Simulation summary

crystal & symmetry & functional & result \\
\hline
CsLuO2 & #194 & r²SCAN+D3(BJ)-ATM & unit cell volume 140.1 Å³; number of atoms in the cell 8; volume per atom 17.51 Å³ \\
In3BN4 & P-43m & DFT-PBEsol & unit cell volume 99.26 Å³; number of atoms in the cell 8 \\
RbNaPbO3 & #15 & r²SCAN+rVV10 & unit cell volume (Z = 4) 405.8 Å³; volume per atom 16.91 Å³ \\
RuPd2NiGe2 & P-4m2 & SevenNet-l3i5 (machine-learned potential) & unit cell volume 88.35 Å³; number of atoms in the cell 6 \\